First-principles data

crystal  space group  theory  electron–LO-phonon coupling constant αe  Fröhlich electron-phonon coupling parameter for holes  mean energy of the longitudinal polar phonons [meV]
cubic strontium nitrate  Pa-3  r2SCAN meta-GGA  17.6  13.8  36